| Formula | Symmetry | System | experiment | Functional | Result |
|---|---|---|---|---|---|
| copper palladium telluride CuPdTe3 | P-3m1 | - | - | PET-MAD, harmonic, at constant volume, on a structure that the potential relaxed and DFT didn't | harmonic heat capacity at 298 K by a learned potential 120.5 J/(mol K) |
| nickel germanide Ni8Ge | I4/mmm | - | - | r²SCAN | constant-volume heat capacity (Cv, 50 K) 34.2 J/(mol K); constant-volume heat capacity (Cv, 100 K) 117.9 J/(mol K); constant-volume heat capacity (Cv, 200 K) 187.2 J/(mol K); constant-volume heat capacity (Cv, 298 K) 206.1 J/(mol K); constant-volume heat capacity (Cv, 600 K) 219.6 J/(mol K); constant-volume heat capacity (Cv, 1000 K) 223.2 J/(mol K) |
| hafnium molybdenum indium nitride HfMoInN | P-3m1 | - | - | PBEsol+DMFT | Sommerfeld coefficient γ 7.500 mJ/(mol K²) |
| Ni5Ge | Cmme | - | - | PBEsol+DMFT at 600 K with a fixed double counting | magnetic-ion character at the poorer band edge in DMFT, set to 0 if gapless or if a wide band determines the gap 0.00 %; electronic heat capacity coefficient by DMFT 25.92 mJ/(mol K²) |
| FeNi2 intermetallic | I41/amd | - | FeNi2 (awaruite, Pm-3m): density = 8.1 g/cm³ (natural mineral, specific gravity, minor Co, S and SiO2) | r²SCAN | hull distance 15 meV/atom; E_coh 4.76 eV per atom; total DOS at the Fermi energy 0.95 per eV per atom; unrenormalised electronic heat capacity coefficient 6.72 mJ/(mol K²); crystallographic density Dx 8.73 g/cm^3 |
| Sc12Ni6Ag intermetallic | Im-3 | - | - | r²SCAN | hull distance 41 meV/atom; E_coh 4.47 eV per atom; total DOS at the Fermi energy 0.98 per eV per atom; unrenormalised electronic heat capacity coefficient 43.9 mJ/(mol K²); crystallographic density Dx 4.58 g/cm^3 |
| Hf2FeIr9 intermetallic | P4/mmm | - | - | r²SCAN | hull distance 22 meV/atom; E_coh 7.37 eV per atom; total DOS at the Fermi energy 0.68 per eV per atom; unrenormalised electronic heat capacity coefficient 19.2 mJ/(mol K²); crystallographic density Dx 19.99 g/cm^3; ΔEf with SOC -0.579 eV per atom |
| Mg4Au2Ga intermetallic | R-3m | - | - | r²SCAN | hull distance 34 meV/atom; E_coh 2.78 eV per atom; total DOS at the Fermi energy 0.33 per eV per atom; unrenormalised electronic heat capacity coefficient 5.46 mJ/(mol K²); crystallographic density Dx 6.85 g/cm^3; ΔEf with SOC -0.433 eV per atom |
| W7Cr intermetallic | R-3m | - | - | r²SCAN | hull distance 74 meV/atom; E_coh 7.33 eV per atom; total DOS at the Fermi energy 0.42 per eV per atom; unrenormalised electronic heat capacity coefficient 8.00 mJ/(mol K²); crystallographic density Dx 18.02 g/cm^3; ΔEf with SOC 0.078 eV per atom |
| lanthanum palladium germanide LaPd5Ge2 | C2/m | - | - | PBEsol+DMFT | Sommerfeld coefficient γ 8.776 mJ/(mol K²) |
| Sc6MgTe2 | P-62m | - | - | r²SCAN | hull distance 81 meV/atom; E_coh 3.93 eV per atom; total DOS at the Fermi energy 0.82 per eV per atom; unrenormalised electronic heat capacity coefficient 17.37 mJ/(mol K²); crystallographic density Dx 4.34 g/cm^3; ΔEf with SOC -0.542 eV per atom |
| HfMn6GaSn5 intermetallic | P-6m2 | - | - | r²SCAN | hull distance 24 meV/atom; E_coh 3.57 eV per atom; total DOS at the Fermi energy 0.59 per eV per atom; unrenormalised electronic heat capacity coefficient 17.9 mJ/(mol K²); crystallographic density Dx 8.32 g/cm^3; ΔEf with SOC -0.119 eV per atom |
| strontium zinc tin silicide Sr2Zn4SnSi3 | P-4m2 | - | - | r²SCAN | hull distance 50 meV/atom; E_coh 3.00 eV per atom; total DOS at the Fermi energy 0.16 per eV per atom; unrenormalised electronic heat capacity coefficient 3.7 mJ/(mol K²); crystallographic density Dx 5.23 g/cm^3; ΔEf with SOC -0.328 eV per atom |
| zinc manganese sulfide ZnMnS2 | P3m1 | - | - | PET-OMat corrected by r²SCAN, by thermodynamic integration | Tm (DFT-corrected potential) 1391 K; enthalpy of fusion from a DFT-corrected potential 84.8 kJ/mol; solid-to-liquid volume change predicted by a DFT-corrected ML potential 5.4 % |
| zirconium iron aluminum hydride Zr6FeAl2H10 | P-62c | - | - | r²SCAN | hull distance 130 meV/atom; E_coh 4.12 eV per atom; total DOS at the Fermi energy 0.28 per eV per atom; unrenormalised electronic heat capacity coefficient 12.3 mJ/(mol K²); crystallographic density Dx 5.47 g/cm^3 |
| Cu5Sn intermetallic | Cmmm | - | - | r²SCAN | hull distance 51 meV/atom; E_coh 3.74 eV per atom; total DOS at the Fermi energy 0.27 per eV per atom; unrenormalised electronic heat capacity coefficient 3.84 mJ/(mol K²); crystallographic density Dx 9.19 g/cm^3; ΔEf with SOC 0.052 eV per atom |
| HgCd2AuO4 | C2/m | - | - | r²SCAN | hull distance 68 meV/atom; E_coh 2.91 eV per atom; total DOS at the Fermi energy 0.27 per eV per atom; unrenormalised electronic heat capacity coefficient 5.12 mJ/(mol K²); crystallographic density Dx 8.97 g/cm^3; ΔEf with SOC -0.747 eV per atom |
| Li2MnSiO4 | Pc | - | - | r²SCAN+U | constant-volume heat capacity (Cv, 50 K) 13.6 J/(mol K); constant-volume heat capacity (Cv, 100 K) 44.0 J/(mol K); constant-volume heat capacity (Cv, 200 K) 102.4 J/(mol K); constant-volume heat capacity (Cv, 298 K) 137.6 J/(mol K); constant-volume heat capacity (Cv, 600 K) 178.4 J/(mol K); constant-volume heat capacity (Cv, 1000 K) 191.2 J/(mol K) |
| chromium germanide CrGe | P213 | +1% biaxial strain in the (001) plane | - | PBEsol+DMFT | Sommerfeld coefficient γ 21.70 mJ/(mol K²) |
| VMnPd14 intermetallic | P4/mmm | - | - | r²SCAN | hull distance 12 meV/atom; E_coh 4.27 eV per atom; total DOS at the Fermi energy 1.01 per eV per atom; unrenormalised electronic heat capacity coefficient 38.2 mJ/(mol K²); crystallographic density Dx 11.2 g/cm^3 |
| strontium manganese germanide SrMnGe | P4/nmm | - | - | r²SCAN+rVV10 | S_vib at 50 K 11.4 J/(mol K); S_vib at 100 K 39.3 J/(mol K); S_vib at 200 K 82.2 J/(mol K); S_vib at 298 K 110.4 J/(mol K); S_vib at 600 K 161.4 J/(mol K); S_vib at 1000 K 199.5 J/(mol K) |
| calcium ytterbium selenide Ca2YbSe3 | P-3m1 | - | - | r²SCAN+rVV10 | hull distance 6 meV/atom; E_coh 4.78 eV per atom; total DOS at the Fermi energy 0.30 per eV per atom; unrenormalised electronic heat capacity coefficient 4.26 mJ/(mol K²); crystallographic density Dx 5.36 g/cm^3; ΔEf with SOC -2.306 eV per atom |
| Ba3Pd7Ge4 | C2/m | - | - | r²SCAN | hull distance 110 meV/atom; E_coh 4.20 eV per atom; total DOS at the Fermi energy 0.51 per eV per atom; unrenormalised electronic heat capacity coefficient 16.9 mJ/(mol K²); crystallographic density Dx 7.80 g/cm^3 |
| MgPd14Al intermetallic | P4/mmm | - | - | r²SCAN | hull distance 16 meV/atom; E_coh 4.21 eV per atom; total DOS at the Fermi energy 1.11 per eV per atom; unrenormalised electronic heat capacity coefficient 42.1 mJ/(mol K²); crystallographic density Dx 10.77 g/cm^3 |
| barium tantalum tungsten oxide Ba2TaWO6 | Fm-3m | - | - | r²SCAN+U | S_vib at 50 K 19 J/(mol K); S_vib at 100 K 68 J/(mol K); S_vib at 200 K 163 J/(mol K); S_vib at 298 K 238 J/(mol K); S_vib at 600 K 393 J/(mol K); S_vib at 1000 K 516 J/(mol K) |
| lanthanum silver bismuth oxide LaAgBiO | P4/nmm | - | - | r²SCAN | hull distance 77 meV/atom; E_coh 4.73 eV per atom; total DOS at the Fermi energy 0.24 per eV per atom; unrenormalised electronic heat capacity coefficient 2.28 mJ/(mol K²); crystallographic density Dx 8.33 g/cm^3; ΔEf with SOC -1.766 eV per atom |
| barium gallium telluride BaGa2Te4 | Cccm | - | - | r²SCAN+rVV10 | S_vib at 50 K 61.6 J/(mol K); S_vib at 100 K 140.7 J/(mol K); S_vib at 200 K 245.7 J/(mol K); S_vib at 298 K 312.2 J/(mol K); S_vib at 600 K 432.6 J/(mol K); S_vib at 1000 K 520.8 J/(mol K) |
| Ba3AlS4Br | Pnma | - | - | r²SCAN+rVV10 | constant-volume heat capacity (Cv, 50 K) 86.4 J/(mol K); constant-volume heat capacity (Cv, 100 K) 148.5 J/(mol K); constant-volume heat capacity (Cv, 200 K) 191.7 J/(mol K); constant-volume heat capacity (Cv, 298 K) 207.0 J/(mol K); constant-volume heat capacity (Cv, 600 K) 219.6 J/(mol K); constant-volume heat capacity (Cv, 1000 K) 222.3 J/(mol K) |
| barium ytterbium manganese oxide Ba4YbMn3O12 | R-3m | - | - | r²SCAN+U | hull distance 0.0 meV/atom; total DOS at the Fermi energy 0.16 per eV per atom; unrenormalised electronic heat capacity coefficient 7.6 mJ/(mol K²); crystallographic density Dx 6.57 g/cm^3; ΔEf with SOC -2.688 eV per atom |
| Co3CuAl3 intermetallic | R3m | -1.5% uniaxial strain along [0001] | - | PBEsol+DMFT | Sommerfeld coefficient γ 57.323 mJ/(mol K²) |
| InPSSe3 | P1 | - | - | r²SCAN | lowest optical phonon frequency at Γ (imaginary shown as negative) 52.64 cm^-1; coefficient of linear expansion at 300 K averaged over the three principal axes 13.85 ppm/°C; Gruneisen gamma at 300 K 0.602; Cp(300 K) 136.74 J/(mol K); entropy (298.15 K) 213.96 J/(mol K) |
| Ti4CoCu intermetallic | P4/mmm | - | - | PBEsol+DMFT | Sommerfeld coefficient γ 13.356 mJ/(mol K²) |